Computed values

compound	symmetry	system	functional	remark	result	lab value
calcium difluoride	Fm3̄m, No. 225	point defect Fᵢ	DFT-HSE06	-	transition level ε(+/0) measured from the VBM 0.65 eV; transition level ε(+/0) measured down from the CBM 8.80 eV; transition level ε(0/−) measured from the VBM 1.93 eV; transition level ε(0/−) measured down from the CBM 7.52 eV	-
Ga₂P₄Sr₃	C2/c, No. 15	point defect Mg(Ga)	DFT-HSE06	further charges may be stable	transition level ε(+/−) measured from the VBM 0.03 eV; transition level ε(+/−) measured down from the CBM 1.74 eV	-
barium yttrium oxide	Pnma, No. 62	point defect Oᵢ	DFT-HSE06	further charges may be stable	transition level ε(0/2−) measured from the VBM 2.73 eV; transition level ε(0/2−) measured down from the CBM 2.12 eV	-
GaLa₃O₆	Cmc2₁, No. 36	point defect Ga(La), Wyckoff site 8b, x = 0.19, y = 0.39, z = 0.04	r2SCAN with HSE06 band edges	further charges may be stable	transition level ε(2+/0) measured from the VBM 1.27 eV; transition level ε(2+/0) measured down from the CBM 4.21 eV; transition level ε(0/2−) measured from the VBM 3.86 eV; transition level ε(0/2−) measured down from the CBM 1.62 eV	-
InGaO3	R-3	N on O's site	r2SCAN with HSE06 band edges	further charges may be stable	transition level ε(3+/2+) measured from the VBM 0.97 eV; transition level ε(3+/2+) measured down from the CBM 2.45 eV; transition level ε(2+/0) measured from the VBM 1.45 eV; transition level ε(2+/0) measured down from the CBM 1.97 eV; transition level ε(0/−) measured from the VBM 2.25 eV; transition level ε(0/−) measured down from the CBM 1.16 eV	-
Al₂O₇Si₂	C2/c, No. 15	point defect V(Si)	DFT-HSE06	further charges may be stable	transition level ε(2+/0) measured from the VBM 1.69 eV; transition level ε(2+/0) measured down from the CBM 5.50 eV; transition level ε(0/2−) measured from the VBM 3.33 eV; transition level ε(0/2−) measured down from the CBM 3.86 eV; transition level ε(2−/3−) measured from the VBM 3.63 eV; transition level ε(2−/3−) measured down from the CBM 3.56 eV	-
Ba2SrSeO6	Fm-3m	Li on Sr's site	r2SCAN with HSE06 band edges	-	transition level ε(0/−) measured from the VBM 0.89 eV; transition level ε(0/−) measured down from the CBM 3.67 eV	-
PbFCl-type neodymium oxide chloride	-	point defect Clᵢ	DFT-HSE06	4f levels left out	transition level ε(+/−) measured from the VBM 1.56 eV; transition level ε(+/−) measured down from the CBM 4.50 eV	-
Au₂O₄Sr	I4₁/a, No. 88	point defect Cl(O)	DFT-HSE06	-	transition level ε(+/0) measured from the VBM 2.49 eV; transition level ε(+/0) measured down from the CBM 0.76 eV; transition level ε(0/−) measured from the VBM 2.64 eV; transition level ε(0/−) measured down from the CBM 0.62 eV	-
MgHgSi2P4	I-4	Mg vacancy	DD-RSH-CAM	further charges may be stable	transition level ε(4+/3+) measured from the VBM 0.33 eV; transition level ε(4+/3+) measured down from the CBM 1.90 eV; transition level ε(3+/−) measured from the VBM 0.51 eV; transition level ε(3+/−) measured down from the CBM 1.72 eV; transition level ε(−/2−) measured from the VBM 0.84 eV; transition level ε(−/2−) measured down from the CBM 1.39 eV	-
4H-carborundum	P6₃mc, No. 186	point defect Be(Si), on the 2b lattice site, (x, y, z) = (1/3, 2/3, 0.25)	DD-RSH-CAM	-	transition level ε(0/−) measured from the VBM 0.60 eV; transition level ε(0/−) measured down from the CBM 2.76 eV; transition level ε(−/2−) measured from the VBM 1.36 eV; transition level ε(−/2−) measured down from the CBM 2.00 eV	SiC (6H, P63mc): defect level above the valence band = 0.4 eV (for Be, acceptor, first level, thermal ionisation); SiC (phase not stated): defect level above the valence band = 0.42 eV (8e+16 carriers per cm³, for Be, 100 to 400 K, acceptor, electrical measurements), defect level above the valence band = 0.42 eV (for Be, Hall mobility, acceptor, one of two levels of double acceptor, simplified analysis, Hall measurements), defect level above the valence band = 0.62 eV (for Be, acceptor, second of two levels, thermal activation energy at low concentration)
Ag₂F₂O₆Se₂Zr	Cmce, No. 64	point defect V(O), at (x, y, z) = (0.18, 0.07, 0.49), Wyckoff 16g	DFT-HSE06	further charges may be stable	transition level ε(2+/+) measured from the VBM 0.76 eV; transition level ε(2+/+) measured down from the CBM 3.00 eV; transition level ε(+/0) measured from the VBM 1.67 eV; transition level ε(+/0) measured down from the CBM 2.09 eV	-
K-phase YSiO2N	C2/c	N on O's site, site 8f at 0.16 0.48 0.7	DFT-HSE06	By its imaginary polar vibration the perfect crystal would distort at 0 K, and these numbers are for the undistorted form	transition level ε(+/0) measured from the VBM 1.04 eV; transition level ε(+/0) measured down from the CBM 4.73 eV; transition level ε(0/−) measured from the VBM 1.37 eV; transition level ε(0/−) measured down from the CBM 4.40 eV	-
Cu₃S₈Ta₂Tl₃	C2, No. 5	point defect V(Tl), 2a (0, 0, 0)	r2SCAN+rVV10 with HSE06 band edges	-	transition level ε(0/−) measured from the VBM 0.07 eV; transition level ε(0/−) measured down from the CBM 2.55 eV	-
N₆ScY₅	C2/m, No. 12	point defect Hᵢ	r2SCAN with HSE06 band edges	-	transition level ε(+/0) measured from the VBM 1.07 eV; transition level ε(+/0) measured down from the CBM 0.00 eV	-
h-boron nitride	P6₃/mmc, No. 194	N(B)–N(B)	DFT-HSE06	-	transition level ε(2+/+) measured from the VBM 0.90 eV; transition level ε(2+/+) measured down from the CBM 4.65 eV; transition level ε(+/0) measured from the VBM 1.80 eV; transition level ε(+/0) measured down from the CBM 3.75 eV	-
calcium pyroantimonate	Imma, No. 74	point defect Co(Sb), Wyck. 4d, x/a = 0.25, y/b = 0.25, z/c = 0.75	r2SCAN with HSE06 band edges	further charges may be stable	transition level ε(+/0) measured from the VBM 0.85 eV; transition level ε(+/0) measured down from the CBM 2.93 eV; transition level ε(0/−) measured from the VBM 1.21 eV; transition level ε(0/−) measured down from the CBM 2.58 eV; transition level ε(−/2−) measured from the VBM 2.39 eV; transition level ε(−/2−) measured down from the CBM 1.39 eV	-
CdGeAsP	Cc	Al on Ge's site	r2SCAN with HSE06 band edges	-	transition level ε(0/−) measured from the VBM 0.01 eV; transition level ε(0/−) measured down from the CBM 1.01 eV	-
monoclinic HfO2	P21/c	Mg on Hf's site next to Si on Hf's site	DFT-r2SCAN	the host may rearrange around Mg_Hf–Si_Hf(+1); a lower state of Mg_Hf–Si_Hf(+1) may be missing; the host may rearrange around Mg_Hf–Si_Hf(0)	transition level ε(+/0) measured from the VBM 0.08 eV	-
AsGe₂P₃Zn₂	C2, No. 5	point defect Fe(Zn)	DFT-HSE06	-	transition level ε(0/−) measured from the VBM 1.30 eV; transition level ε(0/−) measured down from the CBM 0.50 eV	-
CdTe₃Zn₂	Cc, No. 9	point defect Teᵢ	r2SCAN+rVV10 with HSE06 band edges	-	transition level ε(+/0) measured from the VBM 0.36 eV; transition level ε(+/0) measured down from the CBM 1.65 eV; transition level ε(0/2−) measured from the VBM 1.98 eV; transition level ε(0/2−) measured down from the CBM 0.03 eV	-
fergusonite lutetium orthoniobate	-	point defect Lu(Nb)	r2SCAN with HSE06 band edges	further charges may be stable	transition level ε(−/2−) measured from the VBM 1.41 eV; transition level ε(−/2−) measured down from the CBM 3.82 eV	-
monoclinic zirconium oxide	P2₁/c, No. 14	F(O)–V(O)	PBE0	at or just beyond a band edge in HSE06	transition level ε(−/2−) measured from the VBM 5.64 eV; transition level ε(−/2−) measured down from the CBM 0.33 eV	-
Cd3ZnS4	P-43m	S on Zn's site	DD-RSH-CAM	-	transition level ε(0/−) measured from the VBM 2.12 eV; transition level ε(0/−) measured down from the CBM 0.81 eV; transition level ε(−/2−) measured from the VBM 2.60 eV; transition level ε(−/2−) measured down from the CBM 0.33 eV	-
AsCdPSn	I2₁2₁2₁, No. 24	point defect Sn(Cd)	r2SCAN+rVV10 with HSE06 band edges	further charges may be stable	transition level ε(2+/+) measured from the VBM 0.73 eV; transition level ε(2+/+) measured down from the CBM 0.02 eV; transition level ε(+/0) measured from the VBM 0.74 eV; transition level ε(+/0) measured down from the CBM 0.01 eV	-
a-O₆₆.₆₇Zr₁₆.₆₇Si₁₆.₆₇	-	point defect Bi(Zr), site average	DFT-r2SCAN	the same calculation in HSE06 failed its lab check; a learned potential made the glass	transition level ε(+/0) measured from the VBM 0.67 eV; transition level ε(0/−) measured from the VBM 0.64 eV; transition level ε(−/2−) measured from the VBM 4.17 eV; transition level ε(+/−) measured from the VBM 0.65 eV	-
SrNb2O4	Pbcm	O vacancy, site 4d at 0.49 0.65 0.25	DFT-HSE06	-	transition level ε(0/−) measured from the VBM 1.47 eV; transition level ε(0/−) measured down from the CBM 0.42 eV	-
CsO₈P₂Sb	P3̄, No. 147	point defect Hᵢ	DD-RSH-CAM	-	transition level ε(+/−) measured from the VBM 5.35 eV; transition level ε(+/−) measured down from the CBM 2.73 eV	-
monoclinic Ba₂BiO₆Sb	-	point defect Co(Sb)	r2SCAN with HSE06 band edges	further charges may be stable	transition level ε(0/−) measured from the VBM 0.79 eV; transition level ε(0/−) measured down from the CBM 2.02 eV; transition level ε(−/2−) measured from the VBM 1.27 eV; transition level ε(−/2−) measured down from the CBM 1.54 eV; transition level ε(2−/3−) measured from the VBM 1.67 eV; transition level ε(2−/3−) measured down from the CBM 1.14 eV	-
a-N₅₇.₁₄Si₄₂.₈₆	-	point defect Tiᵢ, site average	DFT-HSE06	this method failed its lab check in oxides; a learned potential made the glass	transition level ε(3+/2+) measured from the VBM 1.00 eV; transition level ε(3+/2+) measured down from the CBM 3.21 eV; transition level ε(2+/+) measured from the VBM 2.18 eV; transition level ε(2+/+) measured down from the CBM 2.03 eV; transition level ε(+/0) measured from the VBM 2.32 eV; transition level ε(+/0) measured down from the CBM 1.89 eV	-
CuOSeY	P4/nmm, No. 129	point defect Hᵢ	r2SCAN with HSE06 band edges	-	transition level ε(+/0) measured from the VBM 1.06 eV; transition level ε(+/0) measured down from the CBM 1.37 eV; transition level ε(0/−) measured from the VBM 1.18 eV; transition level ε(0/−) measured down from the CBM 1.25 eV	-
PtSeSn	Pca2₁, No. 29	point defect P(Se)	r2SCAN with HSE06 band edges	-	transition level ε(0/−) measured from the VBM 0.01 eV; transition level ε(0/−) measured down from the CBM 0.64 eV	-